Computed values

BiWO<sub>4</sub>F in #12; r²SCAN shifted to the HSE06 gap; zero-frequency electronic refractive index 1.90; high-frequency relative permittivity 3.59; refractive index n (λ = 589 nm) 1.94; zero-frequency electronic birefringence Δn(0) 0.009; birefringence at 589 nm 0.010; ν<sub>d</sub> 31
K<sub>2</sub>PbGeBr<sub>6</sub> in #146; r²SCAN shifted to the HSE06 gap with spin–orbit coupling; zero-frequency electronic refractive index 2.18; high-frequency relative permittivity 4.77; refractive index n (λ = 589 nm) 2.47; zero-frequency electronic birefringence Δn(0) 0.023; birefringence at 589 nm 0.053; E<sub>onset</sub> (direct absorption, α = 1/μm) 1.77 eV
Cs2AgIrF6 in Fm-3m; r²SCAN shifted to the HSE06 gap with spin–orbit coupling; zero-frequency electronic refractive index 1.68; high-frequency relative permittivity 2.81; refractive index n (λ = 589 nm) 1.70; ν<sub>d</sub> 44; E<sub>onset</sub> (direct absorption, α = 1/μm) 4.37 eV; theoretical absorption onset relative to the band gap 1.12 eV
BiGa<sub>2</sub>BO<sub>6</sub> in #15; r²SCAN shifted to the HSE06 gap; zero-frequency electronic refractive index 1.98; high-frequency relative permittivity 3.92; refractive index n (λ = 589 nm) 2.03; zero-frequency electronic birefringence Δn(0) 0.077; birefringence at 589 nm 0.078; ν<sub>d</sub> 28
C<sub>26</sub>H<sub>24</sub>N<sub>2</sub>O<sub>10</sub>S<sub>2</sub>Zn in #2; r²SCAN+rVV10 shifted to the HSE06 gap; zero-frequency electronic refractive index 1.82; high-frequency relative permittivity 3.31; refractive index n (λ = 589 nm) 1.88; zero-frequency electronic birefringence Δn(0) 0.447; birefringence at 589 nm 0.529; ν<sub>d</sub> 17
Al<sub>2</sub>AmCl<sub>8</sub> in #13; r²SCAN+rVV10 shifted to the HSE06 gap; zero-frequency electronic refractive index 1.72; high-frequency relative permittivity 2.95; refractive index n (λ = 589 nm) 1.75; zero-frequency electronic birefringence Δn(0) 0.026; birefringence at 589 nm 0.029; ν<sub>d</sub> 28
SrGaCmO4 in I4mm; r²SCAN shifted to the HSE06 gap; zero-frequency electronic refractive index 2.01; high-frequency relative permittivity 4.03; refractive index n (λ = 589 nm) 2.04; zero-frequency electronic birefringence Δn(0) 0.029; birefringence at 589 nm 0.028; ν<sub>d</sub> 42
Pb<sub>2</sub>MnO<sub>2</sub>Cl<sub>2</sub> in #12; r²SCAN+U+rVV10 shifted to the HSE06 gap; zero-frequency electronic refractive index 2.14; high-frequency relative permittivity 4.59; refractive index n (λ = 589 nm) 2.22; zero-frequency electronic birefringence Δn(0) 0.053; birefringence at 589 nm 0.060; ν<sub>d</sub> 18
K<sub>2</sub>Ba(NO<sub>2</sub>)<sub>4</sub> in #12; r²SCAN shifted to the HSE06 gap; zero-frequency electronic refractive index 1.62; high-frequency relative permittivity 2.63; refractive index n (λ = 589 nm) 1.65; zero-frequency electronic birefringence Δn(0) 0.209; birefringence at 589 nm 0.221; ν<sub>d</sub> 34
LaGdZr<sub>2</sub>O<sub>7</sub> in #74; r²SCAN shifted to the HSE06 gap; zero-frequency electronic refractive index 2.04; high-frequency relative permittivity 4.15; refractive index n (λ = 589 nm) 2.08; zero-frequency electronic birefringence Δn(0) 0.001; birefringence at 589 nm 0.001; ν<sub>d</sub> 39
Na<sub>3</sub>TiF<sub>8</sub> in #63; r²SCAN shifted to the HSE06 gap; zero-frequency electronic refractive index 1.47; high-frequency relative permittivity 2.15; refractive index n (λ = 589 nm) 1.49; zero-frequency electronic birefringence Δn(0) 0.134; birefringence at 589 nm 0.157; ν<sub>d</sub> 33
NaPH<sub>2</sub>Se<sub>2</sub> in #12; r²SCAN+rVV10 shifted to the HSE06 gap; zero-frequency electronic refractive index 2.08; high-frequency relative permittivity 4.34; refractive index n (λ = 589 nm) 2.17; zero-frequency electronic birefringence Δn(0) 0.432; birefringence at 589 nm 0.509; ν<sub>d</sub> 15
Rb<sub>4</sub>NpPu<sub>3</sub>O<sub>8</sub> in #166; r²SCAN shifted to the HSE06 gap; zero-frequency electronic refractive index 2.20; high-frequency relative permittivity 4.84; refractive index n (λ = 589 nm) 2.64; zero-frequency electronic birefringence Δn(0) 0.302; birefringence at 589 nm 0.674; E<sub>onset</sub> (direct absorption, α = 1/μm) 1.67 eV
RbYPuCl<sub>6</sub> in #163; r²SCAN+rVV10 shifted to the HSE06 gap; zero-frequency electronic refractive index 1.83; high-frequency relative permittivity 3.35; refractive index n (λ = 589 nm) 1.51; zero-frequency electronic birefringence Δn(0) 0.208; birefringence at 589 nm 0.146; E<sub>onset</sub> (direct absorption, α = 1/μm) 1.83 eV
Cs2CrCl4 in Cmce; r²SCAN+U+rVV10 shifted to the HSE06 gap; zero-frequency electronic refractive index 1.74; high-frequency relative permittivity 3.03; refractive index n (λ = 589 nm) 1.81; zero-frequency electronic birefringence Δn(0) 0.089; birefringence at 589 nm 0.159; ν<sub>d</sub> 10
Ag2GaAlS4 in I-4; r²SCAN shifted to the HSE06 gap; zero-frequency electronic refractive index 2.34; high-frequency relative permittivity 5.49; refractive index n (λ = 589 nm) 2.46; zero-frequency electronic birefringence Δn(0) 0.055; birefringence at 589 nm 0.056; E<sub>onset</sub> (direct absorption, α = 1/μm) 2.87 eV